DFT results

cubic CdO2 in Pa-3, neutral O vacancy, 24-atom cell by AM05 => calculated width of the largest electronic gap close to E$_F$ 0.830 eV, calculated gap between the highest occupied and lowest unoccupied levels 0.830 eV
Ca$_6$Si$_2$Sb in Immm, No. 71, 121Sb Mössbauer parameters by r2SCAN => mean IS (vs. InSb) 1.08 mm/s
VCrMnAl in F$\bar{4}$3m, No. 216 by r2SCAN => volume-specific absorption cross-section σ$_{abs}$/V of a small sphere in H₂O (400–700 nm) 10 μm²/μm³, volume-specific absorption cross-section σ$_{abs}$/V of a small sphere in H₂O (700–1350 nm) 3.7 μm²/μm³
La$_3$WO$_6$(BO$_3$) in P6$_3$, No. 173 by r2SCAN => band center of the strongest IR absorption 1286 1/cm, integrated IR intensity (strongest peak) 2476 km/mol, total IR intensity 13930 km/mol, highest longitudinal-optic (LO) polar mode frequency 1321 1/cm
hexagonal Ru(10$\bar{1}$1) deposited on monoclinic ZnSiO$_3$(110), fit 3 by r2SCAN+rVV10 (remark: this method failed a lab check: work of separation) => work of separation (WoS) 1.74 J/m^2
YNiAs in P6$_3$/mmc, No. 194 by HSE06 (remark: without LO-TO splitting) => maximum zone-center phonon frequency (no LO-TO splitting) 260 1/cm
AgLi$_4$NBr$_2$ in R$\bar{3}$m, No. 166 by r2SCAN (remark: doubtful) => static dielectric constant κ 12
SrO in P6$_3$/mmc, No. 194, ε$_{biax}$ = +2% in the (11$\bar{2}$0) plane by LDA => hole effective mass (harmonic mean over directions) 0.756 mₑ, E$_{strained}$ − E$_{unstrained}$ 7.979 meV per atom, average in-plane normal stress (+ tensile, − compressive) 4.030 GPa
GeAs2O4 in P21/c, Ge on As's site, site 4e at 0.27 0.59 0.71, in the growth that favours it most by r2SCAN with HSE06 band edges (remark: further charges may be stable) => E$_f$(q = 0, E$_F$ = E$_{VBM}$) 1.38 eV, E$_f$(q = -1, E$_F$ = E$_{VBM}$) 2.54 eV
Cs2Ni3Se4 in Fmmm by BEEF-vdW => volume 29 A^3/atom
PtZnAl$_4$ in I4$_1$/amd, No. 141 by r2SCAN => ħω_p 6.75 eV, rms band velocity at the Fermi level 9.96 ×10⁵ m/s, product of resistivity and mean free path 11.5 ×10⁻¹⁶ Ω m², lowest plasma frequency ω$_p$ 6.66 eV, highest plasma frequency ω$_p$ in any direction 6.93 eV, figure of merit ρλ along the optimal transport axis 11.0 ×10⁻¹⁶ Ω m²
Cu$_2$BeSiSe$_4$ in Pc, No. 7 by r2SCAN => bulk modulus B$_0$ 75 GPa
BeHg$_3$S$_4$ in I$\bar{4}$2m, No. 121, +1% biaxial strain in (001), no Poisson relaxation by r2SCAN+D3(BJ)-ATM => calculated smallest direct gap 0.783 eV
YI3 in P63/m by PBEsol => lowest zone-center optical phonon frequency (negative if imaginary) 22.51 1/cm
Ce2PbSi2S8 in Cc, #9 by r2SCAN => Pb 6s electron count per atom (filled states) 2.0, band center ε_6s − E$_{VBM}$ of occupied Pb states -7.74 eV, Pb 6p electron count per atom (filled states) 1.4, Ce 5d electron count per atom (filled states) 1.6, Ce 4f electron count per atom (filled states) 1.2, band center ε_4f − E$_{VBM}$ of occupied Ce states -0.24 eV
rhombohedral Tl$_2$O(0001)/rhombohedral RbHoS$_2$(11$\bar{2}$0) heterojunction, fit 2 by r2SCAN+rVV10 with HSE06 band edges (remark: 4f levels left out) => valence-band offset (Tl$_2$O minus RbHoS$_2$) 0.678 eV, conduction-band offset (Tl$_2$O minus RbHoS$_2$) -1.51 eV
Na3GeTe3 in P21/c by r2SCAN+rVV10 (remark: without LO-TO splitting) => maximum zone-center phonon frequency (no LO-TO splitting) 273 1/cm
PtP2O6 in Pmna, at 300 K by r2SCAN => lattice contribution to the thermal conductivity along a within one grain of size 100 nm 7.2 W/mK, single-grain lattice thermal conductivity κ$_l$ (b axis, 100 nm grain) 15 W/mK, lattice thermal conductivity κ$_L$ of an individual 100 nm crystallite along the c axis 8.1 W/mK
TiZnPt$_{10}$P$_2$ in I4/mmm, No. 139 by PBEsol => formation enthalpy -0.6 eV per atom
Bi2Al4O9 in Pbam, Mg on Al's site, site 4e at 0 0 0.26 by r2SCAN with HSE06 band edges (remark: further charges may be stable) => acceptor level (−/0) above E$_v$ 1.16 eV, acceptor level (−/0) below E$_c$ 2.94 eV
GaH2P3O10·2H2O in P2/c by r2SCAN+rVV10 => V$_{zz}$(Ga) 1.70 ×10²¹ V/m², gallium electric field gradient (EFG) asymmetry parameter 0.54, modulus of the gallium nuclear quadrupole coupling e²Qq/h 7.02 MHz, highest zero-field quadrupole resonance frequency of the Ga nuclei 3.67 MHz
ordered Sn$_{0.25}$Ge$_{0.75}$O$_2$ in Immm, No. 71 by r2SCANh => volume 10 A^3/atom
Os(10$\bar{1}$0)–1L-SnS$_2$ interface by r2SCAN+rVV10 (remark: the sheet didn't stay whole) => unrelaxed work of separation W$_{sep}$ 6.873 J/m^2, interlayer distance 1.53 Å, work function Φ of the contact 5.204 eV, ΔE$_{vac}$ on adding the sheet 0.639 eV
NbN in Fm$\bar{3}$m, No. 225, dilute B on the N site (BN) by r2SCAN => enthalpy of solution at saturation -0.03 eV, ΔV on adding the solute 3.1 Å³ per solute atom
NaScAs$_2$O$_7$ in C2, No. 5, Sn on the As site (SnAs), 16.7% Sn substitution by HSE06 => a 7.068 Å, b 8.752 Å, lattice parameter c 4.898 Å, average distance from the impurity site to the 4 nearest atoms 1.954 Å, relative variation of the volume per atom 2.582 %
theta-TaN in P$\bar{6}$m2, No. 187 by r2SCAN+SOC (remark: The undoped crystal's own electrons and holes change the coefficient by 10 μV/K or more up to 10¹⁹ per cm³ at 300 K, up to 10²⁰ at 600 K and up to 10²⁰ at 900 K, and the second set's often at heavier doping and lower temperature too. Those values hang on the overlap, and on giving electrons and holes the same relaxation time. r2SCAN can close a real gap. HSE06 gives these bands no gap) => intrinsic Seebeck coefficient at room temperature 16 μV K⁻¹, intrinsic Seebeck coefficient at 600 K 38 μV K⁻¹, intrinsic Seebeck coefficient at 900 K 51 μV K⁻¹
NH$_4$NaSO$_4$·2H$_2$O in P2$_1$2$_1$2$_1$, No. 19 by r2SCAN+rVV10 => E$_{hull}$ 1 meV per atom, cohesive energy of the solid 3.83 eV per atom, crystallographic density D$_x$ 1.83 g/cm^3 [measured: density 1.747 g/cm³ (lecontite, from X-ray cell)]
PuVF6 in C2/m by r2SCAN+U => average net Bader charge per Pu atom 2.39 e, average net Bader charge per V atom 2.15 e, average net Bader charge per F atom -0.76 e
SrAuF$_4$ in I4/mcm, No. 140 by r2SCAN => volume 16 A^3/atom
SrHoAgTe3 in P21/m by r2SCAN+rVV10 shifted to the HSE06 gap => n (λ = 589 nm, E at 18° to c) 3.13, n(589 nm) at 32° from the a axis 3.19, refractive index along the b axis at 589 nm 3.22
Y$_2$IrO$_6$ in P2$_1$/c, No. 14, at T = 300 K by r2SCAN => lattice contribution to the thermal conductivity along a within one grain of size 100 nm 2.8 W/mK, single-grain lattice thermal conductivity κ$_l$ (b axis, 100 nm grain) 3.1 W/mK, lattice thermal conductivity κ$_L$ of an individual 100 nm crystallite along the c axis 1.9 W/mK
AgNa$_2$AsS$_4$ in Pmn2$_1$, No. 31, in the AgCu$_2$AsS$_4$ lattice by r2SCAN => mean nearest-neighbour (NN) spacing 2.325 Å, mean bond length between the Na site and its 4 nearest neighbours 2.723 Å